crystal	symmetry	case	theory	remark	result
Zr6AlC	#148	on the lattice of Zr6AlO	HSE06 hybrid DFT	-	density of electronic states g(E) within roughly 0.2 eV on either side of the Fermi level 0.734 states/eV per atom
MnCoNiZn	F-43m	-	LDA+SOC	-	magnetization M 1.02 μ_B/atom
MgMnNi4	#216	-	r2SCAN meta-GGA	-	average volume per atom 12.4 A^3/atom
V3Mo3Si2	#155	1 + 1 superlattice	TASK	-	density of electronic states g(E) within roughly 0.4 eV on either side of the Fermi level 0.436 states/eV per atom
C3H6CrN2O6	#11	-	r²SCAN+rVV10	-	mean radius of the first coordination shell around the chromium site 1.560 Å
TlAgPuCl6	P-31c	-	HSE06 hybrid DFT	-	calculated minimum direct band gap 1.53 eV
AgIn2AsS2	#119	Gd_Ag	HSE06 hybrid DFT	further charges may be stable; 4f levels left out	(2+/1+) defect level above the top of the valence band 0.76 eV; (2+/1+) defect level below the bottom of the conduction band 0.04 eV; (1+/0) defect level above the top of the valence band 0.80 eV; (1+/0) defect level below the bottom of the conduction band 0.00 eV
orthorhombic TiSi(110)/tetragonal InGaAs2(100) [zincblende (110)] interface	-	-	r²SCAN+rVV10	-	shortest distance across the interface 2.39 Å; interface dipole Δ -0.103 eV
K2Zn4Mn2Si4O15	#44	-	r²SCAN+U shifted to the HSE06 gap	-	lowest photon energy with direct absorption coefficient α_dir ≥ 1 μm⁻¹ 4.42 eV; calculated onset energy in excess of the band gap E_g 1.24 eV; lowest photon energy with direct absorption coefficient α_dir ≥ 10 μm⁻¹ 6.08 eV; coefficient of direct absorption for 589 nm light 0.00 per μm; maximum theoretical PV efficiency for a 0.5-micrometer-thick absorber (direct absorption only) 0.3 %
K4Na2Pd(HIO6)2·8H2O	#2	-	r²SCAN shifted to the HSE06 gap	-	refractive index n (λ → ∞) 1.63; electronic part of the relative permittivity (ε_el) 2.67; index of refraction n for 589 nm light 1.65; optical anisotropy Δn in the long-wavelength limit 0.101; birefringence at a wavelength of 589 nm 0.116; Abbe number V_d 40
TiSHCl	#160	-	HSE06+BSE	-	binding energy of the first direct exciton 0.356 eV; energy of the lowest optically active exciton 1.958 eV; absorption edge at α = 10 μm⁻¹ 1.855 eV
CaIr2Ge2	#139	-	r2SCAN meta-GGA	-	average interband dielectric loss factor ε″ over the 800–2500 nm band 14
La6CSb2	#225	-	r²SCAN+rVV10	-	mass density 7.01 g/cm^3
Sb2Se2S	R-3m	electrons	HSE06 + spin-orbit coupling	-	S at carrier concentration 1e+18 cm⁻³ and T = 900 K -42 μV/K; S at carrier concentration 1e+19 cm⁻³ and T = 900 K -184 μV/K; S at carrier concentration 1e+20 cm⁻³ and T = 900 K -120 μV/K
Nb2PdSe2S4	#12	-	r²SCAN+rVV10	-	ΔH_f -0.92 eV atom⁻¹
BaAuTiTaO6	F-43m	-	HSE06 hybrid DFT	-	electronic part of the relative permittivity (ε_el) 5.83; min ω_opt(Γ) -151 cm^-1; highest Γ-point phonon frequency including LO–TO splitting 864 cm^-1